Simulation summary

According to r²SCAN, RhTi6N4 (space group Cmcm) has a states at the Fermi level of 0.50 per eV per atom.
According to r²SCAN, LaMg2Au4Zn (space group R-3m) has a states at the Fermi level of 0.47 per eV per atom.
At the r²SCAN level, MgHf$_{3}$Zr$_{2}$N$_{6}$ (space group C2/m) shows a states at the Fermi level of 0.18 per eV per atom.
According to r2SCAN+U, CaCuMg$_{6}$O$_{8}$ (space group P4/mmm) has a states at the Fermi level of 0.040 per eV per atom.